| compound | space group | method | unit cell volume (8 atoms) [Å³] | volume per atom [Å³] |
|---|---|---|---|---|
| Pd3 Se4 V1 | P-43m, #215 | DFT (r2SCAN) | 199.0 | 24.87 |